Computed values

Li4FeSbTe2O12 [P1] / r2SCAN+U / mean local plus induced spin moment per Fe atom: 5 Bohr magnetons
PdGeRuO6 [P42nm] / r2SCAN / mean local plus induced spin moment per Ru atom: 2 Bohr magnetons